{"compound": "Pt/Ru(0001) at −2% strain, 25 °C, 1 Pa", "method": "PBE", "lowest exchange energy Eex with the second layer [eV]": 0.44, "Ea(O + H) [eV]": 0.64, "ΔE‡(OH + H) [eV]": 0.25}
{"compound": "Pt/Ir/Au(111) under +1% strain at 70 °C and 100 Pa", "method": "RPBE", "lowest exchange energy Eex with the second layer [eV]": 0.10, "Ea(O + H) [eV]": 1.02, "ΔE‡(OH + H) [eV]": 0.67}
{"compound": "Cu on Ru(0001) at 150 °C and 100 Pa with −1% applied strain", "method": "RPBE", "lowest exchange energy Eex with the second layer [eV]": 1.44, "Ea(O + H) [eV]": 1.19}